Computed values

According to DFT-r2SCAN, Y₃NiIn₂Al₃ intermetallic in #189 has a volume of the unit cell (9 atoms) of 192.4 Å³. According to EAM (force field), Al₁₂Co₂Ni intermetallic in #12 (remark: doubtful: it relaxed to a cell whose proportions differ from the given one's by over 8%) has a volume of the unit cell of 450.2 Å³ and a number of formula units Z of 2.